Calculated properties

| compound | space group | method | result |
|---|---|---|---|
| SiO2 | Pna2_1, no. 33 | Tersoff (force field) | unit-cell volume 189.1 Å³; number of atoms in the cell 12 |
| TiNb3Ga4 | Pmm2 | PET-OMat-S (machine-learned potential) | unit-cell volume 133.8 Å³; number of formula units Z 1 |
| Pd4LaP2 | P4_2/mnm, no. 136 | r²SCAN | unit-cell volume (Z = 2) 234.4 Å³ |
| TiAuAl | Cmcm | GGA-PBEsol | unit-cell volume (12 atoms) 191.3 Å³; volume per atom 15.94 Å³ |